First-principles data

With r²SCAN, we obtain for SrMgH4 (space group Cmc21) an E(VB) − E(VB−1) of 1.00 eV.